Within r²SCAN+rVV10, AuTlS2 [P4/mbm, tetragonal] is found to have an EFG asymmetry parameter η at the Tl site of 0.00, a zz component of the S electric-field-gradient tensor in its principal axis system of -14.5 ×10²¹ V/m², an EFG asymmetry parameter η at the S site of 0.24, a S quadrupolar coupling constant CQ (absolute value) of 24.4 MHz and a highest nuclear quadrupole resonance frequency of sulfur of 12.3 MHz.
AlSc2La [P4/mmm, tetragonal] was studied in r2SCAN meta-GGA, where its EFG asymmetry parameter η at the Al site equals 0.01, its Al quadrupolar coupling constant CQ (absolute value) equals 5.14 MHz and its highest nuclear quadrupole resonance frequency of aluminum equals 1.54 MHz.
Within r2SCAN meta-GGA, Zn2SrLi2Ge2 [R-3m, rhombohedral] is found to have an EFG asymmetry parameter η at the Zn site of 0.00, a Zn quadrupolar coupling constant CQ (absolute value) of 28.0 MHz, a highest nuclear quadrupole resonance frequency of zinc of 8.41 MHz, a zz component of the Ge electric-field-gradient tensor in its principal axis system of -1.59 ×10²¹ V/m², an EFG asymmetry parameter η at the Ge site of 0.00 and a Ge quadrupolar coupling constant CQ (absolute value) of 7.55 MHz.
Within r2SCAN meta-GGA, IrTi3Hf2 [P63/mmc, hexagonal] is found to have an EFG asymmetry parameter η at the Hf site of 0.00, a zz component of the Ti electric-field-gradient tensor in its principal axis system of -0.40 ×10²¹ V/m² and an EFG asymmetry parameter η at the Ti site of 0.30.
Hf2Nb2Au [I4/mmm] was studied in r2SCAN meta-GGA, where its EFG asymmetry parameter η at the Hf site equals 0.00, its zz component of the Nb electric-field-gradient tensor in its principal axis system equals 6.44 ×10²¹ V/m² and its EFG asymmetry parameter η at the Nb site equals 0.00.
Sr2Pt6BSb [R-3m] was studied in r2SCAN meta-GGA, where its EFG asymmetry parameter η at the Sb site equals 0.00, its Sb quadrupolar coupling constant CQ (absolute value) equals 148 MHz and its highest nuclear quadrupole resonance frequency of antimony equals 44.4 MHz.
AlGaCuLa [R3m, rhombohedral] was studied in r2SCAN meta-GGA, where its EFG asymmetry parameter η at the Ga site equals 0.00, its Ga quadrupolar coupling constant CQ (absolute value) equals 1.12 MHz, its highest nuclear quadrupole resonance frequency of gallium equals 0.558 MHz, its zz component of the Al electric-field-gradient tensor in its principal axis system equals -0.13 ×10²¹ V/m², its EFG asymmetry parameter η at the Al site equals 0.00 and its Al quadrupolar coupling constant CQ (absolute value) equals 0.474 MHz.
Within r2SCAN meta-GGA, PdZrLi [P4/nmm, tetragonal] is found to have an EFG asymmetry parameter η at the Pd site of 0.00, a Pd quadrupolar coupling constant CQ (absolute value) of 103 MHz and a highest nuclear quadrupole resonance frequency of palladium of 30.9 MHz.